First-principles data

According to DFT (PBEsol), TaAu (space group Cmmm) has a lattice constant a of 4.062 Å, a lattice constant b of 4.073 Å, a lattice constant c of 4.108 Å, a density of 18.47 g/cm³, a mean distance to the nearest neighbour of 2.876 Å and a mean distance from Au to its 12 nearest neighbours of 2.886 Å.